Calculated properties

Within r²SCAN, MgCu2Zn in Fm-3m, no. 225 is found to have a colour CIELAB (L*) of 79, a colour CIELAB (a*) of 29, a colour CIELAB (b*) of 2 and a colour CIELAB (C*) of 29.
Within r²SCAN, NiSi2P3 in Imm2, no. 44 is found to have a field gradient Vzz (Ni) of -6.49 ×10²¹ V/m², a field gradient's asymmetry (Ni) of 0.97, a quadrupole coupling size (Ni) of 25.4 MHz, a highest NQR line (Ni) of 14.6 MHz, a field gradient Vzz (Si) of -1.17 ×10²¹ V/m² and a field gradient's asymmetry (Si) of 0.16.